Calculated properties

trigonal Ta2V2CN3 (space group P3m1)
functional: PBEsol+DMFT
coefficient of the T-linear term in the electronic heat capacity: 8.840 mJ/(mol K²)

tetragonal Rb2KPu2O7 (space group I4/mmm)
functional: DFT-r2SCAN
convex hull distance ΔE_hull: 51 meV per atom
cohesive energy per atom: 4.95 eV/atom
D(EF): 0.25 per eV per atom
Sommerfeld parameter γ from the bare DOS at EF: 7.2 mJ/(mol K²)
D_calc: 6.53 g/cm3
ΔEf with SOC: -2.623 eV/atom

hexagonal Hf2TiMnAl3 (space group P6mm), uniaxially strained by -1% along [11-20]
functional: PBEsol+DMFT
coefficient of the T-linear term in the electronic heat capacity: 35.161 mJ/(mol K²)

rhombohedral LaAuTeS (space group R-3m)
functional: r2SCAN+rVV10
convex hull distance ΔE_hull: 99 meV per atom
cohesive energy per atom: 4.79 eV/atom
D(EF): 0.014 per eV per atom
Sommerfeld parameter γ from the bare DOS at EF: 0.12 mJ/(mol K²)
D_calc: 7.28 g/cm3
ΔEf with SOC: -1.378 eV/atom

Ir2PtNi (space group Pmmm)
functional: DFT-PBEsol
softest optical mode frequency at q = 0 (negative if unstable): 102.8 1/cm
average linear CTE at room temperature: 7.609 10⁻⁶/K
Grüneisen coefficient at a temperature of 300 K: 2.423
isobaric heat capacity at room temperature: 100.44 J/(mol K)
entropy at 298.15 K: 142.12 J/(mol K)

monoclinic Y8PdAg2 (space group C2/m)
functional: DFT-r2SCAN
convex hull distance ΔE_hull: 51 meV per atom
cohesive energy per atom: 4.14 eV/atom
D(EF): 0.85 per eV per atom
Sommerfeld parameter γ from the bare DOS at EF: 22.0 mJ/(mol K²)
D_calc: 5.65 g/cm3

Ce3NiPt2InSn2 (space group Amm2)
functional: DFT-r2SCAN
convex hull distance ΔE_hull: 0.0 meV per atom
cohesive energy per atom: 5.06 eV/atom
D(EF): 0.81 per eV per atom
Sommerfeld parameter γ from the bare DOS at EF: 17.19 mJ/(mol K²)
D_calc: 10.01 g/cm3
ΔEf with SOC: -0.959 eV/atom

monoclinic C14H16N14Zn (space group C2/m)
functional: r2SCAN+rVV10
50 K vibrational entropy: 58 J/(mol K)
100 K vibrational entropy: 166 J/(mol K)
200 K vibrational entropy: 342 J/(mol K)
298 K vibrational entropy: 490 J/(mol K)
600 K vibrational entropy: 886 J/(mol K)
1000 K vibrational entropy: 1296 J/(mol K)

tetragonal RhGeRuO6 (space group P4_2nm)
functional: DFT-r2SCAN
convex hull distance ΔE_hull: 47 meV per atom
cohesive energy per atom: 4.92 eV/atom
D(EF): 0.18 per eV per atom
Sommerfeld parameter γ from the bare DOS at EF: 3.87 mJ/(mol K²)
D_calc: 6.81 g/cm3

hexagonal WMo3Te2Se6 (space group P-6m2)
functional: r2SCAN+rVV10
constant-volume heat capacity at 50 K: 68 J/(mol K)
constant-volume heat capacity at 100 K: 170 J/(mol K)
constant-volume heat capacity at 200 K: 253 J/(mol K)
constant-volume heat capacity at 298 K: 277 J/(mol K)
constant-volume heat capacity at 600 K: 294 J/(mol K)
constant-volume heat capacity at 1000 K: 298 J/(mol K)

tetragonal Ag3CuIn4Te8 (space group P-4)
functional: r2SCAN+rVV10
50 K vibrational entropy: 162 J/(mol K)
100 K vibrational entropy: 346 J/(mol K)
200 K vibrational entropy: 590 J/(mol K)
298 K vibrational entropy: 744 J/(mol K)
600 K vibrational entropy: 1019 J/(mol K)
1000 K vibrational entropy: 1222 J/(mol K)

trigonal LaCeCu2Ge2 (space group P-3m1)
functional: DFT-r2SCAN
convex hull distance ΔE_hull: 0.0 meV per atom
cohesive energy per atom: 4.63 eV/atom
D(EF): 0.23 per eV per atom
Sommerfeld parameter γ from the bare DOS at EF: 3.30 mJ/(mol K²)
D_calc: 7.07 g/cm3

monoclinic W2Si3O12 (space group C2/c)
functional: a learned potential, harmonic, at constant volume, without any electrons' part, on a structure that the potential relaxed and DFT didn't
harmonic vibrational heat capacity at T = 298 K using a machine-learning force field (MLFF): 270 J/(mol K)

Ti2AgNiAl2 (space group P-6m2)
functional: PBEsol+DMFT
coefficient of the T-linear term in the electronic heat capacity: 16.962 mJ/(mol K²)

trigonal K3I2Br (space group P-3m1)
functional: r2SCAN+rVV10
constant-volume heat capacity at 50 K: 92.4 J/(mol K)
constant-volume heat capacity at 100 K: 130.2 J/(mol K)
constant-volume heat capacity at 200 K: 144.6 J/(mol K)
constant-volume heat capacity at 298 K: 147.0 J/(mol K)
constant-volume heat capacity at 600 K: 148.8 J/(mol K)
constant-volume heat capacity at 1000 K: 149.4 J/(mol K)

orthorhombic ordered Cd0.5Zn0.5Se (space group Pmn2_1)
functional: r2SCAN+rVV10
constant-volume heat capacity at 50 K: 19.4 J/(mol K)
constant-volume heat capacity at 100 K: 35.2 J/(mol K)
constant-volume heat capacity at 200 K: 45.2 J/(mol K)
constant-volume heat capacity at 298 K: 47.8 J/(mol K)
constant-volume heat capacity at 600 K: 49.4 J/(mol K)
constant-volume heat capacity at 1000 K: 49.6 J/(mol K)

hexagonal Sc6FeSn2 (space group P-62m)
functional: DFT-r2SCAN
convex hull distance ΔE_hull: 34 meV per atom
cohesive energy per atom: 4.37 eV/atom
D(EF): 0.28 per eV per atom
Sommerfeld parameter γ from the bare DOS at EF: 5.94 mJ/(mol K²)
D_calc: 4.61 g/cm3
ΔEf with SOC: -0.446 eV/atom

Re4Al3 (space group I4/mmm)
functional: a learned potential, quasi-harmonic to first order, at constant pressure, on a structure that the potential relaxed and DFT didn't
heat capacity at constant pressure at 300 K by a learned potential: 156.8 J/(mol K)

rhombohedral HgInAsSe (space group R3m)
functional: r2SCAN+rVV10
constant-volume heat capacity at 50 K: 46.0 J/(mol K)
constant-volume heat capacity at 100 K: 74.0 J/(mol K)
constant-volume heat capacity at 200 K: 91.6 J/(mol K)
constant-volume heat capacity at 298 K: 96.0 J/(mol K)
constant-volume heat capacity at 600 K: 98.8 J/(mol K)
constant-volume heat capacity at 1000 K: 99.6 J/(mol K)

ZrNb7 (space group Im-3m)
functional: r2SCAN, harmonic
band-edge frequency ratio f_upper/f_lower of the first phononic bandgap calculated with r2SCAN (1 if no gap exists): 1
zero-point vibrational energy (ZPVE) from the r2SCAN meta-GGA: 23.8 meV per atom
vibrational contribution to the entropy at 298 K using the r²SCAN functional: 315.2 J/(mol K)

hexagonal Nb2CrFe3 (space group P6_3/mmc), uniaxially strained by +1.2% along [0001]
functional: PBEsol+DMFT
coefficient of the T-linear term in the electronic heat capacity: 38.964 mJ/(mol K²)

lacunar spinel V4GaSe8 (space group F-43m)
functional: PBEsol+DMFT
coefficient of the T-linear term in the electronic heat capacity: 68.00 mJ/(mol K²)

Zr3In3Al2 (space group P-62m)
functional: DFT-r2SCAN
convex hull distance ΔE_hull: 94 meV per atom
cohesive energy per atom: 4.33 eV/atom
D(EF): 0.46 per eV per atom
Sommerfeld parameter γ from the bare DOS at EF: 8.72 mJ/(mol K²)
D_calc: 6.65 g/cm3

trigonal PdTe2 (space group P-3m1)
functional: r2SCAN+rVV10
constant-volume heat capacity at 50 K: 33.9 J/(mol K)
constant-volume heat capacity at 100 K: 58.2 J/(mol K)
constant-volume heat capacity at 200 K: 69.9 J/(mol K)
constant-volume heat capacity at 298 K: 72.6 J/(mol K)
constant-volume heat capacity at 600 K: 74.4 J/(mol K)
constant-volume heat capacity at 1000 K: 74.7 J/(mol K)
experimental value: heat capacity 18.31 cal/(mol K) (298 K)